Computed values

When tetragonal VMnCo2 (P4/mmm, #123) is calculated with r²SCAN+SOC, the spin magnetisation is 0.94 T.
We ran r²SCAN+SOC on cubic ZrMnRh2 (Fm-3m, #225) and found that its spin magnetisation is 0.90 T.
We ran r²SCAN+SOC on orthorhombic Cr5Mn6Al (Cmmm, #65) and found that its spin magnetisation is 0.50 T.
When tetragonal Mn2Pt9In (P4/mmm, #123) is calculated with r²SCAN+SOC, the spin magnetisation is 0.58 T.
When V2FeRh3 (Cmmm) is calculated with r²SCAN+SOC, the spin magnetisation is 0.09 T.
When tetragonal TiNi4As2 (P4_2/mnm, #136) is calculated with r²SCAN+SOC, the spin magnetisation is 0.10 T.
We ran r²SCAN+SOC on monoclinic Fe3Co7 (C2/m, #12) and found that its spin magnetisation is 2.29 T. Experimentally, Fe3Co7 (Im-3m) has a saturation magnetisation of 1.933 T (298 K).
We ran r²SCAN+SOC on monoclinic vanadium ditelluride (VTe2) (C2/m, #12) and found that its spin magnetisation is 0.20 T.
When trigonal LiMn3Se2S4 (P-3m1, #164) is calculated with r²SCAN+SOC, the spin magnetisation is 0.65 T.
When tetragonal Ni2CoGa (I4/mmm, #139) is calculated with r²SCAN+SOC, the spin magnetisation is 0.57 T.
When orthorhombic Ni2CrS4 (Imma, #74) is calculated with r²SCAN+SOC, the spin magnetisation is 0.22 T.